First-principles data

- Ag2I3Br (P21/m, #11): rev-vdW-DF2 volume of the unit cell 394.8 Å³, number of atoms in the cell 12
- MnCo4S8 (C2/m, #12): r2SCAN unit cell volume (26 atoms) 405.3 Å³
- HfTi3O8 (Cm): SevenNet-l3i5 (machine-learned potential) volume of the unit cell 296.8 Å³, number of formula units Z 2, volume per atom 12.37 Å³
- Ti5N4 (P-1, #2): r2SCAN cell volume V 188.5 Å³, number of formula units Z 2
- Sn4Ir (P3121, #152): PBE volume of the unit cell (Z = 3) 359.2 Å³
- SnZrS3 (Pnma, #62): revPBE (remark: it relaxed far from the starting structure) cell volume V 734.2 Å³, number of formula units Z 4, volume per atom 36.71 Å³
- LiNa4I5 (R-3m, #166): MACE-MPA-0 (machine-learned potential) cell volume (hexagonal axes) 1002 Å³, number of formula units Z 3, volume per atom 33.39 Å³
- Mo2Ir (I4/mmm): LDA unit cell volume 88.65 Å³, number of atoms in the cell 6, volume per atom 14.78 Å³
- palladium(II) bromide (PdBr2) (Pnnm, #58): r²SCAN+rVV10 conventional cell volume (6 atoms) 158.1 Å³
- hexagonal zirconium monoxide: PBEsol volume of the conventional unit cell 75.48 Å³, number of atoms in the cell 6, volume per atom 12.58 Å³
- VGe2Sb (R3m, #160): PBEsol volume of the conventional unit cell (hexagonal axes, 12 atoms) 229.9 Å³, volume per atom 19.16 Å³
- AuPd4 (Immm, #71): SevenNet-0 (machine-learned potential) unit cell volume 159.6 Å³, number of atoms in the cell 10
- InSc2YN4 (Pmm2, #25): PBEsol unit cell volume (8 atoms) 99.44 Å³
- Ga4AuRh3La2 (P-4m2, #115): r2SCAN unit cell volume 192.8 Å³, number of formula units Z 1, volume per atom 19.28 Å³
- FeGa2Al6 (P-62m): r2SCAN cell volume V 138.6 Å³, number of formula units Z 1, volume per atom 15.40 Å³
- Al5Sb4As (I-4): PBE unit-cell volume 575.5 Å³, number of formula units Z 2
- LuTl2LiF6 (Fm-3m, #225): HSE06 cell volume (40 atoms) 632.8 Å³
- C2As2Te (P-3m1, #164): PBEsol+D3(BJ) volume of the unit cell (Z = 1) 76.89 Å³
- Co2PdNi2 (R-3m): EAM (force field) unit-cell volume (hexagonal axes, Z = 3) 179.7 Å³
- Pt4SSe6Te (P3m1, #156): rVV10 volume of the unit cell 263.6 Å³, number of formula units Z 1
- OsRe3Gd2 (P63/mmc, #194): PBE+U cell volume 226.1 Å³, number of atoms in the cell 12
- CsCl-type RuZr: r2SCAN unit cell volume 34.71 Å³, number of formula units Z 1
- ZrWSi (Ima2): LDA unit cell volume (12 atoms) 192.7 Å³
- HgCsSb (P63/mmc, #194): r²SCAN+rVV10 cell volume (6 atoms) 236.2 Å³, volume per atom 39.37 Å³